| compound | space group | theory | remark | result |
|---|---|---|---|---|
| MnFe<sub>5</sub>Al<sub>4</sub> | P4/mmm | DFT-HSE06 | another spin order may be lower | magnetic moment 12.59 μB per formula unit |
| Ag<sub>2</sub>PdO<sub>2</sub> | Immm | r2SCAN+rVV10 | - | total magnetic moment 0.00 μB per formula unit |